We ran r²SCAN+rVV10 on Br₅HgRb₃ (I4/mcm) and found that its cell volume V (36 atoms) is 1264 Å³.

We ran r2SCAN meta-GGA on Al₄MoNbY (I4̄m2) and found that its cell volume V (Z = 2) is 249.8 Å³.

We ran DFT (PBEsol) on Tb2Al (I4/mcm) and found that its cell volume V (12 atoms) is 308.0 Å³.

When MgHfO₃ (magnesium hafnate) (Cmcm) is calculated with mBEEF, the cell volume V is 218.1 Å³, the number of atoms in the cell is 20 and the volume per atom is 10.91 Å³.

We ran DFT-LDA on Al₂Ge₂La (P3̄m1) and found that its cell volume V (5 atoms) is 107.4 Å³.

We ran HSE06 hybrid DFT on CoAgInSe3 (Cm) (remark: not the ground state) and found that its cell volume V (12 atoms) is 315.1 Å³.

When Cd₃SSe₄Zn₂ (R3m) is calculated with MACE-MPA-0+D3(BJ) (machine-learned potential), the cell volume V (hexagonal axes) is 769.1 Å³ and the number of formula units Z is 3.

We ran r2SCAN meta-GGA on NiAs-type aluminum monophosphide (P6₃/mmc) and found that its cell volume V (4 atoms) is 63.96 Å³.

When AgAlMg₂Te₄ (I4̄2m) is calculated with r²SCAN+rVV10, the cell volume V (16 atoms) is 508.8 Å³.

We ran r2SCAN meta-GGA on Ag₃CuS₂ (I4₁/a) and found that its cell volume V is 922.6 Å³ and its number of atoms in the cell is 48.

We ran MACE-MPA-0 (machine-learned potential) on Ba2PdO3 (Immm) and found that its cell volume V is 218.1 Å³, its number of formula units Z is 2 and its volume per atom is 18.17 Å³.

When HgMg₄Te₅ (R3m) is calculated with DFT (PBEsol), the cell volume V (hexagonal axes) is 1008 Å³ and the number of atoms in the cell is 30.

We ran HSEsol on Se₅SnSr₂ (P2₁2₁2) and found that its cell volume V is 1692 Å³, its number of formula units Z is 8 and its volume per atom is 26.44 Å³.

When Ca₄GeSe₆Sn (C2/m) is calculated with SevenNet-l3i5 (machine-learned potential), the cell volume V (24 atoms) is 635.7 Å³.

We ran HSE06 hybrid DFT on B₃Ba₃FO₉Zn₂ (Pnma) and found that its cell volume V (Z = 4) is 1046 Å³ and its volume per atom is 14.53 Å³.

We ran r2SCAN meta-GGA on KCu3O2 (R3m) and found that its cell volume V (hexagonal axes, 18 atoms) is 403.2 Å³.

We ran r2SCAN meta-GGA on rock-salt LiCl (Fm-3m) and found that its cell volume V (Z = 4) is 132.0 Å³ and its volume per atom is 16.50 Å³.

When FeSi-type RuSi (P213) is calculated with DFT (PBE), the cell volume V (8 atoms) is 106.2 Å³.

We ran HSE06 hybrid DFT on AlB₃N₃Sb (R3m) and found that its cell volume V (hexagonal axes, 24 atoms) is 234.7 Å³.

We ran PET-MAD-S 1.6 (machine-learned potential) on Ag₆Mg₅Pb (Immm) and found that its cell volume V (Z = 2) is 452.6 Å³.

When CHf₂N (P4/mmm) is calculated with DFT (PBE), the cell volume V (4 atoms) is 48.38 Å³.

We ran MACE-MPA-0 (machine-learned potential) on Pb2LaTaO6 (P4/mmm) and found that its cell volume V (10 atoms) is 162.9 Å³.

When Hf2Ta2Sn (R-3m) is calculated with r2SCAN meta-GGA, the cell volume V (hexagonal axes) is 301.6 Å³ and the number of formula units Z is 3.

When MgRh₂ZnZr₂ (Imma) is calculated with DFT (PBEsol), the cell volume V is 400.5 Å³, the number of formula units Z is 4 and the volume per atom is 16.69 Å³.

We ran r²SCAN+D3(BJ) on orthorhombic copper metagermanate (Pmma) and found that its cell volume V (Z = 2) is 116.9 Å³.

When La2GaTe (Cmcm) is calculated with r²SCAN+rVV10, the cell volume V (Z = 4) is 497.1 Å³.

We ran r2SCAN meta-GGA on B₂Fe₂La₃N₃ (I4/mmm) and found that its cell volume V is 288.4 Å³ and its number of formula units Z is 2.

We ran DFT (PBE) on Ba₂BiInS₅ (Cmc2₁) and found that its cell volume V (36 atoms) is 1012 Å³.

We ran r²SCAN+U on NdVO3 (P21/m) and found that its cell volume V is 238.0 Å³, its number of atoms in the cell is 20 and its volume per atom is 11.90 Å³.

We ran vdW-DF3-opt1 on CZnZr₂ (R3̄m) and found that its cell volume V (hexagonal axes) is 195.3 Å³, its number of formula units Z is 3 and its volume per atom is 16.27 Å³.

We ran DFT (PBEsol) on Ge₂SiSn (I2₁2₁2₁) and found that its cell volume V is 395.5 Å³, its number of atoms in the cell is 16 and its volume per atom is 24.72 Å³.

We ran DFT (PBEsol) on BaSSe₂ (P4̄2₁m) and found that its cell volume V (8 atoms) is 211.0 Å³ and its volume per atom is 26.38 Å³.